We ran r²SCAN on C8H12I2 (C2/c) and found that its r²SCAN energy gap without spin-orbit interaction is 3.29 eV.
We ran r²SCAN on RbCsGeSe2S (C2/m) and found that its r²SCAN energy gap without spin-orbit interaction is 2.02 eV.